Formula, Symmetry, Theory, Remark, Result
YMgPt₄Al₂, R3̄m, r2SCAN meta-GGA, -, unit cell volume (hexagonal axes) 406.8 Å³; number of formula units Z 3
Zn₃CdSSe₂Te, P1, r2SCAN meta-GGA, -, volume of the unit cell 197.3 Å³; number of formula units Z 1
Al₃InSe₈, Cm, PET-OMat-S+D3(BJ) (machine-learned potential), -, unit-cell volume 549.6 Å³; number of formula units Z 2
Cs2SnCl5I, I4mm, PBEsol+D3, -, unit-cell volume (Z = 2) 589.7 Å³
Mg2GeO4, Pnma, r2SCAN meta-GGA, -, unit cell volume (28 atoms) 304.6 Å³
Hg₃Bi, Fm3̄m, PET-OMat-S (machine-learned potential), -, unit cell volume (Z = 4) 441.2 Å³
Ca2RhAl3, P63/mmc, r2SCAN meta-GGA, -, unit cell volume (Z = 2) 236.3 Å³
Zn₁₆ReP₇N₂₄, Pm, r2SCANh, -, volume of the unit cell 509.8 Å³; number of formula units Z 1; volume per atom 10.62 Å³
Sc₂I₃, C2/m, vdW-DF3-opt2, -, unit cell volume 669.0 Å³; number of formula units Z 4; volume per atom 33.45 Å³
LaPd5As, P4/mmm, r2SCAN meta-GGA, -, unit-cell volume 124.7 Å³; number of formula units Z 1
V₂CrRh₅, Amm2, DFT (PBEsol), not the ground state, unit cell volume 209.4 Å³; number of atoms in the cell 16
K₃RbAg₂Sb₂, Pm, HISS, -, unit cell volume 286.9 Å³; number of atoms in the cell 8
ScTa₃, Fm3̄m, r2SCAN meta-GGA, -, conventional cell volume (Z = 4) 302.6 Å³
Ga₃NSb₂, P3m1, r2SCAN meta-GGA, -, unit cell volume 274.6 Å³; number of formula units Z 2
GaIn₂BN₄, Pm, SevenNet-0 (machine-learned potential), -, volume of the conventional unit cell 96.76 Å³; number of atoms in the cell 8
InAl₃Sb₄, P3m1, AM05, -, cell volume 246.1 Å³; number of formula units Z 1; volume per atom 30.76 Å³